Simulation summary

When Ag4PdPt (space group Pmmm, orthorhombic) is calculated with vdW-DF3-opt1, the cell volume (6 atoms) is 96.98 Å³. We ran GGA-PBEsol on Co2Ru3Nb (space group P-6m2, hexagonal) and found that its cell volume is 78.47 Å³ and its number of formula units Z is 1.